Computed values

Task: estimate the r2SCAN result for a GaSi3Ti2(110) slab in Amm2, orthorhombic.
Answer: electron work function 4.21 eV

Q: What does r2SCAN give for BaCa6O(PO4)4 in R-3m?
A: The dimensionless Fröhlich coupling strength for electrons is 3.43, the stabilisation energy of the electron polaron is 191 meV, the polaronic electron mass is 1.3 m_e and the effective longitudinal optical phonon frequency is 53 meV.

Q: What does PBEsol give for BaCF in C2/m, monoclinic (+2.4% biaxial strain in the (001) plane, other dimensions held)?
A: The static ε_r is 10.2.

Q: What does r2SCAN give for Zr2Be2Zn in Cmmm?
A: The hyperbolic window width is 0.00 eV and the average imaginary part of the interband relative permittivity (800–2500 nm) is 24.